DFT results

formula & space group & case & functional & remark & result \\
\hline
orthorhombic Pb$_3$CdSn$_2$Te$_6$ & Amm2 & - & r2SCAN & - & density of states within about 0.4 eV of the Fermi energy 0.101 states/eV per atom \\
Na2Zn3GeP4 & Cm & - & r2SCAN & - & atomic volume 19.6 Å3/atom \\
monoclinic NiRuAs & P2$_1$/m & - & r2SCAN & - & average atomic basin volume of nickel from Bader analysis 10.2 Å^3; average atomic basin volume of ruthenium from Bader analysis 14.9 Å^3; average atomic basin volume of arsenic from Bader analysis 13.6 Å^3 \\
orthorhombic MgZnV$_2$O$_6$ & Amm2 & ↑↑↓ & r²SCAN0 & - & highest spin moment of any atom 1.042 μB \\
DyH$_2$(111)/CaO$_2$H$_2$(0001) stack & - & - & r²SCAN+rVV10 & - & closest atomic contact across the interface 1.49 Å; interfacial dipole shift 2.49 eV \\
trigonal Ba$_3$Mg$_2$Cu$_2$Sb$_4$ & P$\bar{3}$m1 & neutral missing Sb atom (VSb) (4-fold site), 44-atom cell, μ$_i$ = μ$_i$(pure element) & LDA & doubtful: it includes the strain energy of another functional's geometry & E$_{form}$ 3.43 eV \\
BaMg2Se3 & Immm & electrons & r²SCAN + SOC & - & (S²σ/τ)_max at T = 300 K 2.8 ×10¹⁰ W/(m K² s); (S²σ/τ)_max at T = 600 K 7.6 ×10¹⁰ W/(m K² s); (S²σ/τ)_max at T = 900 K 14 ×10¹⁰ W/(m K² s) \\
C20H26CoF8N4O10 & P-1 & - & r²SCAN+rVV10 & - & average atomic basin volume of nitrogen from Bader analysis 11.2 Å^3; average atomic basin volume of hydrogen from Bader analysis 5.3 Å^3; average atomic basin volume of cobalt from Bader analysis 9.3 Å^3; average atomic basin volume of carbon from Bader analysis 7.5 Å^3; average atomic basin volume of oxygen from Bader analysis 16.2 Å^3; average atomic basin volume of fluorine from Bader analysis 14.6 Å^3 \\
tetragonal YAg$_2$Sn$_2$ & I4/mmm & - & r2SCAN & - & bulk modulus 76 GPa \\
PdGaSb & F-43m & - & r2SCAN & - & ΔE$_f$ -0.34 eV per atom \\
orthorhombic Ca$_2$Ga$_2$O$_5$ & Ima2 & - & r2SCAN & - & directionally averaged linear thermal expansion coefficient α$_L$ at 100 K 4.8 ppm/°C; directionally averaged linear thermal expansion coefficient α$_L$ at 200 K 8.7 ppm/°C; directionally averaged linear thermal expansion coefficient α$_L$ at 300 K 10.5 ppm/°C; directionally averaged linear thermal expansion coefficient α$_L$ at 400 K 11.3 ppm/°C; directionally averaged linear thermal expansion coefficient α$_L$ at 500 K 11.8 ppm/°C; directionally averaged linear thermal expansion coefficient α$_L$ at 700 K 12.3 ppm/°C \\
orthorhombic CoMoTeO$_6$ & P2$_1$2$_1$2 & at a temperature of 300 K & r²SCAN+U+rVV10 & - & κ$_{ph}$ 2.6 W/mK; κ$_{lat}$ without phonon-isotope scattering 2.6 W/mK; κ$_{lat}$ (grain size 100 nm) 2.2 W/mK; phononic thermal diffusivity 1.1 mm²/s; ρc_v 2.46 MJ/(m³ K); heat-capacity-weighted anharmonic linewidth-to-frequency ratio in percent 3.0 \\
triclinic HfTiO$_4$ & P$\bar{1}$ & missing Hf atom (VHf), in the growth limit that most favours this defect & r²SCAN with HSE06 band edges & - & defect formation energy with E$_F$ halfway between the VBM and CBM 3.80 eV \\
BaAuGe2 & Cmcm & - & r2SCAN & metallic, and in good metals electrons carry most of the heat & B/G 2.14; longitudinal speed of sound 3.33 km s⁻¹; transverse speed of sound 1.79 km s⁻¹; mean sound velocity v$_m$ 2.00 km s⁻¹; Debye temperature (Θ$_D$) 200 K; glass limit of κ$_{lat}$ 0.43 W/mK \\
Si(110) covered by BiFeO$_3$(11$\bar{2}$0) & - & - & r²SCAN+rVV10 with HSE06 band edges & - & VBO (film relative to the substrate) -2.19 eV; CBO (film relative to the substrate) 0.0754 eV \\
trigonal SnBi$_4$Se$_7$ & P$\bar{3}$m1 & - & r²SCAN+rVV10 & - & reciprocal of the direction-averaged inverse hole effective mass 0.305 m₀ \\
orthorhombic KCO$_2$H & Cmcm & - & r²SCAN+D3(BJ) & - & calculated band gap 4.77 eV \\
monoclinic CoPt$_2$Ni & P2/m & - & HSE12 & - & bulk modulus 204 GPa \\
tetragonal HfZr$_3$O$_8$ & I$\bar{4}$2m & - & r2SCAN & - & maximum longitudinal piezoelectric coefficient e$_{33}$* 0.72 C/m²; magnitude of the hydrostatic piezoelectric coefficient d$_h$ 0.0 pC/N; highest longitudinal piezoelectric coefficient g 27.3 mV m/N; max. thickness-mode k² 0.4 %; highest e$_{31}$,f under substrate clamping 1.55 C/m² \\
monoclinic FePdSe$_4$ & C2/m & - & r²SCAN+rVV10 & metallic, and in good metals electrons carry most of the heat & B/G 2.22; longitudinal speed of sound 3.56 km s⁻¹; transverse speed of sound 1.89 km s⁻¹; mean sound velocity v$_m$ 2.11 km s⁻¹; Debye temperature (Θ$_D$) 233 K; glass limit of κ$_{lat}$ 0.56 W/mK \\
I-42m Cu2CdSnTe4(101) on P21/m V2O5(001) & - & - & r²SCAN+rVV10 with HSE06 band edges & - & VBO (film relative to the substrate) 2.43 eV; CBO (film relative to the substrate) 0.11 eV \\
La2In3Sn3 & Pmmm & - & r2SCAN & - & atomic volume 27.4 Å3/atom \\
trigonal CsYHgBr$_6$ & P312 & at p = 2 GPa & evGW@r²SCAN & - & calculated band gap 4.56 eV \\
monoclinic LaNb$_3$O$_9$ & C2 & - & r2SCAN & signs depend on the cell's orientation & Pockels tensor component r$_{61}$ (electronic part) 0.67 pm/V; Pockels tensor component r$_{22}$ (electronic part) 2.31 pm/V; Pockels tensor component r$_{43}$ (electronic part) 0.93 pm/V; Pockels tensor component r$_{32}$ (electronic part) 0.90 pm/V; Pockels tensor component r$_{12}$ (electronic part) 0.64 pm/V; Pockels tensor component r$_{63}$ (electronic part) 0.10 pm/V \\
NiS(10$\bar{1}$1)/Ge$_2$Sb$_2$Te$_5$(0001) stack & - & - & r²SCAN+rVV10 & - & closest atomic contact across the interface 2.59 Å \\
orthorhombic CaLu$_2$O$_4$ & Pnma & - & r2SCAN & - & constant-volume specific heat (Cv, 298 K) 0.317 J g⁻¹ K⁻¹ \\
rhombohedral InZr$_3$S$_6$ & R$\bar{3}$ & - & r²SCAN+rVV10 & - & bulk modulus 30 GPa \\
orthorhombic TiGaSi & Cmcm & - & PBEsol & - & ρ 5.49 g/cm³; energy relative to competing phases 24 meV/atom; total density of states (TDOS) at E$_F$ 0.53 per eV per atom \\
orthorhombic In$_2$Pb$_3$Bi$_2$ & Pnnm & - & r²SCAN+rVV10 & - & ρ 9.87 g/cm³; energy relative to competing phases 116 meV/atom; atomisation energy per atom 2.72 eV per atom; total density of states (TDOS) at E$_F$ 0.48 per eV per atom \\
spinel ZnGa$_2$O$_4$ & - & hole carriers & r²SCAN + SOC & - & S (900 K, doping 1e+18 cm⁻³) 898 μV K⁻¹; S (900 K, doping 1e+19 cm⁻³) 700 μV K⁻¹; S (900 K, doping 1e+20 cm⁻³) 502 μV K⁻¹; S (900 K, doping 1e+21 cm⁻³) 304 μV K⁻¹ \\
monoclinic Y$_6$SbS$_5$ & C2/m & 121Sb Mössbauer spectrum & r2SCAN & - & antimony isomer shift referenced to InSb 1.78 mm/s; antimony nuclear quadrupole coupling e²Qq 0.20 mm/s \\
tetragonal Ag$_2$GaAlO$_4$ & I$\bar{4}$ & CB electrons & r²SCAN + SOC & The undoped crystal's own electrons and holes change the coefficient by 10 μV/K or more up to 10¹⁸ per cm³ at 900 K, and the second set's often at heavier doping and lower temperature too. Those values hang on the gap, and on giving electrons and holes the same relaxation time. r2SCAN usually makes a gap too narrow. HSE06 gives these bands a gap of 1.95 eV & S (300 K, doping 1e+18 cm⁻³) -341 μV K⁻¹; S (300 K, doping 1e+19 cm⁻³) -158 μV K⁻¹; S (300 K, doping 1e+20 cm⁻³) -45 μV K⁻¹ \\